HfTiRh2 [Fm-3m] | r2SCAN | E_above_hull: 88 meV atom⁻¹ | atomisation energy per atom: 6.29 eV/atom | density of states at the Fermi energy: 1.14 per eV per atom | Sommerfeld constant without mass enhancement: 10.72 mJ/(mol K²) | mass per unit volume: 11.19 g cm⁻³ | formation energy per atom including spin-orbit coupling: -0.808 eV/atom
SrScCu10 [Pmmm] | r2SCAN | E_above_hull: 24 meV atom⁻¹ | atomisation energy per atom: 3.82 eV/atom | density of states at the Fermi energy: 0.49 per eV per atom | Sommerfeld constant without mass enhancement: 14.0 mJ/(mol K²) | mass per unit volume: 7.26 g cm⁻³
CeMnSi2 [#63] | r2SCAN | E_above_hull: 0.0 meV atom⁻¹ | atomisation energy per atom: 4.79 eV/atom | density of states at the Fermi energy: 0.70 per eV per atom | Sommerfeld constant without mass enhancement: 6.60 mJ/(mol K²) | mass per unit volume: 5.59 g cm⁻³
La10RuAl3 [#194] | r2SCAN | E_above_hull: 62 meV atom⁻¹ | atomisation energy per atom: 4.26 eV/atom | density of states at the Fermi energy: 0.94 per eV per atom | Sommerfeld constant without mass enhancement: 31.2 mJ/(mol K²) | mass per unit volume: 5.89 g cm⁻³
BaAgVTe3 [#11] | r²SCAN+rVV10 | E_above_hull: 51 meV atom⁻¹ | atomisation energy per atom: 3.90 eV/atom | density of states at the Fermi energy: 0.34 per eV per atom | Sommerfeld constant without mass enhancement: 4.74 mJ/(mol K²) | mass per unit volume: 6.49 g cm⁻³ | formation energy per atom including spin-orbit coupling: -0.922 eV/atom
MgCr2Pd9 [P4/mmm] | r2SCAN | E_above_hull: 0.0 meV atom⁻¹ | atomisation energy per atom: 4.06 eV/atom | density of states at the Fermi energy: 1.15 per eV per atom | Sommerfeld constant without mass enhancement: 32.4 mJ/(mol K²) | mass per unit volume: 10.09 g cm⁻³
Ca12Bi4N3Se [#229] | r²SCAN+rVV10 | E_above_hull: 63 meV atom⁻¹ | atomisation energy per atom: 3.94 eV/atom | density of states at the Fermi energy: 0.16 per eV per atom | Sommerfeld constant without mass enhancement: 7.4 mJ/(mol K²) | mass per unit volume: 4.75 g cm⁻³ | formation energy per atom including spin-orbit coupling: -1.233 eV/atom
FeCo [#38] | r2SCAN | E_above_hull: 76 meV atom⁻¹ | atomisation energy per atom: 4.84 eV/atom | density of states at the Fermi energy: 0.55 per eV per atom | Sommerfeld constant without mass enhancement: 2.58 mJ/(mol K²) | mass per unit volume: 8.38 g cm⁻³; vs experiment: FeCo (wairauite, Pm-3m): density 8.2 g/cm³
Y4RhTe2S [#10] | r²SCAN+rVV10 | E_above_hull: 54 meV atom⁻¹ | atomisation energy per atom: 5.47 eV/atom | density of states at the Fermi energy: 0.56 per eV per atom | Sommerfeld constant without mass enhancement: 10.48 mJ/(mol K²) | mass per unit volume: 5.99 g cm⁻³ | formation energy per atom including spin-orbit coupling: -1.550 eV/atom
LaSc2Pd4Zn [#166] | r2SCAN | E_above_hull: 72 meV atom⁻¹ | atomisation energy per atom: 4.51 eV/atom | density of states at the Fermi energy: 0.64 per eV per atom | Sommerfeld constant without mass enhancement: 12.00 mJ/(mol K²) | mass per unit volume: 7.66 g cm⁻³
FeRu6Al5 [Immm] | r2SCAN | E_above_hull: 6 meV atom⁻¹ | atomisation energy per atom: 5.64 eV/atom | density of states at the Fermi energy: 0.60 per eV per atom | Sommerfeld constant without mass enhancement: 16.9 mJ/(mol K²) | mass per unit volume: 8.37 g cm⁻³
ordered ZnGa1.5Al0.5 [#11] | r2SCAN | E_above_hull: 70 meV atom⁻¹ | atomisation energy per atom: 2.44 eV/atom | density of states at the Fermi energy: 0.22 per eV per atom | Sommerfeld constant without mass enhancement: 1.56 mJ/(mol K²) | mass per unit volume: 5.63 g cm⁻³